## Cd₂HgZn₂S₅ (No. 8)
DFT-PBEsol results
unit cell volume: 448.7 Å³
number of atoms in the cell: 20

## WRuNi₂ (No. 65)
DFT-PBEsol results
volume of the unit cell (8 atoms): 98.91 Å³

## La₂NiGaSi₂ (No. 25)
DFT-r2SCAN results
unit cell volume: 130.3 Å³
number of atoms in the cell: 6

## NaLi₂CuO₂ (No. 107)
AM05 results
unit cell volume: 143.1 Å³
number of formula units Z: 2
volume per atom: 11.92 Å³

## Cs₃VGe₂O₇ (No. 15)
PBE+U results
unit cell volume: 1120 Å³
number of formula units Z: 4

## BiInTe (No. 62)
DFT-r2SCAN results
unit cell volume: 434.6 Å³
number of formula units Z: 4
volume per atom: 36.22 Å³

## Li₃Fe₄As₄ (No. 99)
DFT-r2SCAN results
volume of the conventional unit cell (Z = 1): 183.1 Å³

## monoclinic TmNiO₃
r2SCAN+U results
unit-cell volume: 205.4 Å³
number of atoms in the cell: 20
volume per atom: 10.27 Å³

## TiZr3SiGe (P-6m2)
DFT-PBEsol results
cell volume V: 106.6 Å³
number of formula units Z: 1

## Ga₂SbB₃N₆ (No. 156)
DFT-PBE results
unit cell volume (12 atoms): 114.5 Å³

## Ti3TaO8 (P2)
DFT-r2SCAN results
conventional cell volume: 128.2 Å³
number of formula units Z: 1

## SbNbO₄ (No. 15)
DFT-HSE06 results
unit cell volume (Z = 4): 314.1 Å³
volume per atom: 13.09 Å³

## CuGaAl (No. 129)
DFT-PBEsol results
conventional cell volume (6 atoms): 93.83 Å³

## C14 Laves phase GdOs₂
MACE-MPA-0 (machine-learned potential) results
cell volume: 219.6 Å³
number of formula units Z: 4

## Sc₂Co₃Ge (No. 194)
DFT-r2SCAN results
volume of the unit cell: 173.2 Å³
number of atoms in the cell: 12

## ScCdAg₂ (No. 99)
DFT (LDA) results
unit cell volume: 72.23 Å³
number of formula units Z: 1

## NaHSe (P4mm)
PET-OMAD-S+D3(BJ) (machine-learned potential) results
cell volume: 66.17 Å³
number of formula units Z: 1

## Pt2AuZn (P4/mmm)
DFT-r2SCAN results
conventional cell volume (4 atoms): 61.04 Å³

## Ni₃As₂ (No. 72)
DFT-r2SCAN results
unit cell volume (20 atoms): 264.0 Å³

## Fe₂As₂O₇ (No. 12)
PET-OMat-S (machine-learned potential) results
remark: doubtful: it relaxed to a cell whose proportions differ from the given one's by over 8%
unit cell volume (Z = 2): 281.8 Å³

## SrSn₂As₂ (No. 166)
vdW-DF-cx results
unit-cell volume (hexagonal axes): 409.9 Å³
number of formula units Z: 3

## TiC₂ (No. 191)
DFT-PBE results
unit-cell volume: 23.88 Å³
number of formula units Z: 1

## RbCuGe₂ (No. 131)
DFT-r2SCAN results
remark: doubtful: two programs disagree under PBEsol
unit-cell volume (Z = 2): 338.9 Å³

## anti-K2NiF4-type Ca₄Bi₂O
DFT-PBEsol results
volume of the unit cell: 361.3 Å³
number of formula units Z: 2

## Ag4CdGe2S7 (Cc)
DFT-HSE06 results
cell volume: 1289 Å³
number of atoms in the cell: 56
volume per atom: 23.02 Å³

## NaScZn4N4 (P2/m)
DFT-r2SCAN results
volume of the conventional unit cell (Z = 1): 113.6 Å³

## PbAs₂O₆ (No. 162)
DFT-r2SCAN results
unit cell volume: 114.5 Å³
number of atoms in the cell: 9

## LiY2Zn8In (Pmmm)
DFT-PBE results
unit cell volume: 223.5 Å³
number of atoms in the cell: 12

## RbIF8 (Amm2)
DFT (LDA) results
cell volume V (Z = 2): 279.0 Å³
volume per atom: 13.95 Å³

## Na₃ZnF₆ (No. 146)
DFT-HSE06 results
cell volume V (hexagonal axes, Z = 3): 394.7 Å³

## delafossite LaCuO₂
r2SCAN+rVV10 results
conventional cell volume (hexagonal axes): 214.9 Å³
number of formula units Z: 3

## ScIn₂GaN₄ (No. 166)
DFT-PBEsol results
volume of the unit cell (hexagonal axes, 24 atoms): 274.2 Å³